tungsten zirconium ruthenium nitride WZrRuN₃ (P-6, hexagonal)
functional: PET-OMat-S (machine-learned potential)
unit cell volume (6 atoms): 69.42 Å³

Ta-W-Re compound TaWRe (P4mm, tetragonal)
functional: r²SCAN
unit cell volume (6 atoms): 96.66 Å³
volume per atom: 16.11 Å³

Sc₄Ga₂AlBN₈ (P1, triclinic)
functional: r²SCAN
unit cell volume (16 atoms): 175.3 Å³

hafnium tantalum niobium carbide HfTa₂NbC₄ (P4/mmm, tetragonal)
functional: GGA-PBEsol
unit cell volume (8 atoms): 89.92 Å³
volume per atom: 11.24 Å³